When Ni7 Pt1(111) surface (Fm3̄m, #225) is calculated with RPBE, the RPBE ΔE_ads(*C) is 2.11 eV.
We ran RPBE on Ga1 Mn6 V5(001) surface (Immm, #71) (slab: large) and found that its RPBE ΔE_ads(*C) is 1.10 eV, its RPBE ΔE_ads(*O) is -2.01 eV and its difference in energy of adsorption (C minus O) at the GGA-RPBE level is 3.11 eV.
When Be1 Mg4 Pd5(010) surface (Cmmm, #65) is calculated with RPBE, the RPBE ΔE_ads(*C) is 3.93 eV, the RPBE-calculated adsorption energy E_ads for CH₃ is 1.10 eV and the RPBE adsorption energy of C relative to that of CH₃ is 2.83 eV.
When Cu1 In1 Mg2 S4(102) surface (I4̄2m, #121) is calculated with RPBE, the RPBE ΔE_ads(*C) is 4.42 eV.